First-principles data

Calculations on thallium silver zinc telluride (TlAgZnTe2) in I-4m2, #119 with r²SCAN+rVV10 yield a unit-cell volume of 277.3 Å³ and a number of formula units Z of 2.

With r2SCAN, we obtain for GaAl4N2As3 in I-4m2 a unit cell volume (Z = 2) of 336.9 Å³.